First-principles data

Task: estimate the PBEsol+SOC result for CdCrSn [P4/nmm, No. 129].
Answer: N(E) within ~0.4 eV of EF 0.640 states/eV per atom, maximum local spin moment 3.192 μB and maximum absolute site-resolved orbital moment m_orb 0.029 μB